Calculated properties

Sn4Pd3NiBa2 (P-4m2) / r²SCAN / electric field gradient (EFG) Vzz at barium nuclei: 1.09 ×10²¹ V/m² / EFG asymmetry (Ba): 0.76 / Ba NQCC (absolute value): 6.24 MHz / frequency of the uppermost Ba NQR line: 3.41 MHz / electric field gradient (EFG) Vzz at nickel nuclei: -0.02 ×10²¹ V/m²
MoMg3O6 (R3), n-type carriers / r2SCAN+SOC / absolute Seebeck coefficient S(T = 600 K) at doping level N = 1e+18 cm⁻³: -808 μV K⁻¹ / absolute Seebeck coefficient S(T = 600 K) at doping level N = 1e+19 cm⁻³: -610 μV K⁻¹ / absolute Seebeck coefficient S(T = 600 K) at doping level N = 1e+20 cm⁻³: -411 μV K⁻¹ / absolute Seebeck coefficient S(T = 600 K) at doping level N = 1e+21 cm⁻³: -216 μV K⁻¹
Al2Ca3P4 (C2/c) / G0W0@r2SCAN / computed minimum direct band gap (G0W0+SOC): 2.35 eV / computed Eg,dir − Eg (G0W0+SOC): 0.00 eV
CuKO (I4/mmm), temperature: 300 K / r²SCAN / median MFP of heat-carrying phonons: 19 nm / κ-weighted median phonon speed: 1.8 km s⁻¹ / median lifetime of the phonons responsible for heat conduction: 8.4 ps